Task: estimate the GGA-PBEsol result for BGaN2 (No. 160).
Answer: bulk modulus 246 GPa

Q: What does r2SCAN+rVV10 with HSE06 band edges give for a Ce atom occupying a La lattice site (CeLa) in Bi3LaMg3 (No. 148) (remark: further charges may be stable)?
A: The unpaired electrons (charge 0) is 1.

Task: estimate the GGA-PBEsol result for hexagonal MnCoGe (P63/mmc) (remark: without LO-TO splitting).
Answer: top optical phonon 301 cm⁻¹

Task: estimate the GGA-PBEsol result for B3V2 (No. 63) (+1% uniaxial deformation along [100]).
Answer: density of states within about 0.2 eV of the Fermi level 0.393 states/eV per atom, energy relative to the unstrained cell 1.197 meV/atom and uniaxial stress, positive in tension 4.569 GPa

Q: What does r2SCAN, against HSE06's band edges give for interstitial P in Sr4HfO6 (R-3c)?
A: The defect's donor level, below the conduction-band bottom is 2.00 eV, the defect's acceptor level, above the valence-band top is 3.36 eV and the defect's deepest level, from the nearer band edge is 2.50 eV.

Q: What does r2SCAN+rVV10 give for C9H12N6O5 (No. 2)?
A: The nearest neighbours (H–N) is 1.01 Å, the nearest neighbours (H–O) is 1.03 Å, the nearest neighbours (C–H) is 1.09 Å, the nearest neighbours (C–O) is 1.22 Å, the nearest neighbours (O–N) is 1.26 Å and the nearest neighbours (C–N) is 1.32 Å.

Q: What does r2SCAN with spin–orbit coupling give for Rb2LiYCl6 (Fm-3m)?
A: The conduction spin splitting coefficient α is 0.00 eV Å.

Q: What does r2SCAN+rVV10 with HSE06 band edges give for Cd vacancy in Cd3Se2S (Cc) (site 4a at 0.02 0.42 0.01, in the growth that favours it most)?
A: The formation energy with Fermi level at valence band top (charge +4) is 2.33 eV, the formation energy with Fermi level at valence band top (charge +2) is 1.53 eV, the formation energy with Fermi level at valence band top (charge 0) is 2.41 eV, the formation energy with Fermi level at valence band top (charge -1) is 2.69 eV and the formation energy with Fermi level at valence band top (charge -2) is 3.73 eV.

Task: estimate the HSE06 with spin–orbit coupling result for p-type conduction in AsRhTi (No. 216).
Answer: highest power factor over relaxation time (with a coefficient of at least 100 microvolt per K, 300 K) 16 ×10¹⁰ W/(m K² s)

Q: What does r2SCAN with HSE06's shift give for amorphous Si37As6Se57 (remark: a learned potential made the glass; this method failed a lab check: Tauc gap, between like materials)?
A: The computed Tauc gap is 2.31 eV.

Task: estimate the r²SCAN result for B2Ru5W2Zn (No. 127).
Answer: mean Bader basin volume (W) 14.0 Å³, mean Bader basin volume (Ru) 14.4 Å³, mean Bader basin volume (Zn) 10.4 Å³ and mean Bader basin volume (B) 6.4 Å³

Task: estimate the r²SCAN result for Ge2O7ScY (No. 5) (evaluated at temperature T = 300 K).
Answer: median speed (heat carriers) 2.9 km/s

Task: estimate the HSE result for Ce4CmO10 (No. 139).
Answer: computed least direct gap 1.47 eV and computed band gap with spin-orbit coupling 1.38 eV

Q: What does r²SCAN give for RuSc4Zn3 (No. 123)?
A: The elastic constant (C11) is 160 GPa, the elastic constant (C12) is 66.0 GPa, the elastic constant (C13) is 69.4 GPa, the elastic constant (C33) is 127 GPa, the elastic constant (C44) is 67.4 GPa and the elastic constant (C66) is 65.9 GPa.

Q: What does r²SCAN give for AsIrSn (No. 14)?
A: The states at the Fermi level is 0.38 per eV per atom.

Task: estimate the r²SCAN result for Sr2Ni3 (Cmce).
Answer: resistivity times mean free path along worst axis 45.5 ×10⁻¹⁶ Ω m²